First-principles data

Na2GeO3 (sodium germanate) (Cmc2_1) / HSE06@PBE / computed bandgap 4.8 eV
MAX-phase Ti2AlN, (0001) plane strained biaxially by -1.2% / r²SCAN / density of electronic states g(E) within roughly 0.2 eV on either side of the Fermi level 0.444 states/eV per atom / E_strain 4.288 meV/atom / average in-plane stress (tensile positive) -4.463 GPa
Sc2SeS2 (Immm) / r2SCAN+rVV10 / magnetic moment 0.0 μ_B/atom
HfAl2 (P6/mmm) / PET-MAD-S 1.6 (machine-learned potential) / lowest zone-centre optic mode frequency (negative when imaginary) 149.4 cm⁻¹
CaCdC2O6 (R-3) / PBEsol / static dielectric constant 9
HfTiN2 (P-6m2) / LDA (remark: doubtful: it includes the strain energy of another functional's geometry) / formation enthalpy -2.3 eV/atom
ZnO2H2 (Pmn2_1) / a learned potential, which relaxed it where DFT didn't / MLIP-relaxed volume 8.33 A^3/atom / formation energy after relaxation with a machine-learned potential only -1.355 eV/atom / ΔE_hull from MLFF-only structural relaxation 39 meV/atom
Bi2Mn2Se5 (P-3m1) / r2SCAN+rVV10 / density 6.85 g/cm3 / E_hull (compound itself excluded from the hull) 27 meV/atom / energy of cohesion 3.47 eV/atom
Cd2SeS (Pmc2_1) / HSE06 / magnetic moment 0.0 μ_B/atom
BaIrZn4 (Cmcm) / the learned potential PET-MAD, at its own relaxed structure and not DFT's / MLIP-relaxed volume 19.46 A^3/atom / formation energy after relaxation with a machine-learned potential only -0.273 eV/atom / ΔE_hull from MLFF-only structural relaxation 2 meV/atom
SbCl3F2 (antimony trichloride difluoride) (P6_3/mmc) / r2SCAN+D4 / E_latt 42.3 kJ mol⁻¹
AcPt2Be2C (I4/mmm) / PBEsol / magnetic moment 0.0 μ_B/atom